{"compound": "strontium zirconium selenide", "space_group": "Pnma", "system": "compare: mixture", "method": "RPBE against the same mixture relaxed again", "energy above the competing-phase mixture (RPBE) [meV per atom]": 60}